DFT results

FrCm(SO4)2 [#147]
functional: r2SCAN
d_NN(S–O): 1.45 Å
Cm–O nearest-neighbor distance: 2.33 Å
d_NN(Fr–O): 3.31 Å

TiNbRu2 [#225]
functional: r2SCAN
d_NN(Nb–Ru): 2.70 Å
d_NN(Ti–Ru): 2.70 Å

Na4MgIn3 [#115]
functional: r2SCAN
d_NN(Na–In): 3.15 Å
shortest Na–Na distance: 3.15 Å
d_NN(Mg–In): 3.18 Å

Y2Sc5Ni2 [#64]
functional: r2SCAN
shortest Ni–Ni distance: 2.30 Å
d_NN(Sc–Ni): 2.57 Å
shortest Y–Y distance: 3.36 Å

K2NaFeF6 [Fm-3m]
functional: r2SCAN+U
d_NN(Fe–F): 1.94 Å
d_NN(Na–F): 2.21 Å
d_NN(K–F): 2.94 Å

Sr2IrGa2 [#12]
functional: r2SCAN
d_NN(Ir–Ga): 2.50 Å
d_NN(Sr–Ga): 3.19 Å

La4Rh2Sn [#9]
functional: r2SCAN
d_NN(La–Rh): 2.66 Å
d_NN(Rh–Sn): 2.84 Å

MnPtCu4 [#12]
functional: r2SCAN
shortest Cu–Cu distance: 2.59 Å
d_NN(Mn–Cu): 2.61 Å
d_NN(Pt–Cu): 2.61 Å

C11H13NO [#4]
functional: r2SCAN+rVV10
d_NN(H–N): 1.01 Å
d_NN(C–H): 1.08 Å
d_NN(C–O): 1.37 Å
shortest C–C distance: 1.38 Å
d_NN(C–N): 1.38 Å

Cs4AgSb2Cl12 [#166]
functional: r2SCAN+rVV10
d_NN(Sb–Cl): 2.51 Å
d_NN(Ag–Cl): 2.61 Å
d_NN(Cs–Cl): 3.67 Å

SrLa4Te5 [#12]
functional: r2SCAN+rVV10
d_NN(La–Te): 3.17 Å
d_NN(Sr–Te): 3.24 Å

MnS2 [#12]
functional: r2SCAN+rVV10
d_NN(Mn–S): 2.33 Å

double perovskite Ca2MgTeO6
functional: r2SCAN
d_NN(Te–O): 1.92 Å
d_NN(Mg–O): 2.07 Å
d_NN(Ca–O): 2.34 Å

SrCa14Mg [P4/mmm]
functional: r2SCAN
d_NN(Ca–Mg): 3.80 Å
shortest Ca–Ca distance: 3.83 Å
d_NN(Sr–Ca): 3.93 Å

Cs2LaPuO6 [#225]
functional: r2SCAN
d_NN(Pu–O): 2.02 Å
d_NN(La–O): 2.45 Å
d_NN(Cs–O): 3.17 Å

KNa2PO3S [#8]
functional: r2SCAN
d_NN(P–O): 1.53 Å
d_NN(P–S): 2.10 Å
d_NN(Na–O): 2.29 Å
d_NN(K–O): 2.74 Å